DFT results

Calculations on Mn₃Os₁₃ [No. 38] with DFT-r2SCAN yield a unit cell volume (32 atoms) of 444.2 Å³.

Calculations on Pd₄CoNi₃Ge₄ [No. 121] with DFT-PBEsol yield a unit cell volume (24 atoms) of 318.2 Å³ and a volume per atom of 13.26 Å³.

Calculations on MgZnBeO3 [Pbca] with DFT-r2SCAN yield a unit cell volume (48 atoms) of 472.8 Å³.

With HSEsol, we obtain for CsCaBi [No. 189] a unit cell volume of 374.8 Å³ and a number of atoms in the cell of 9.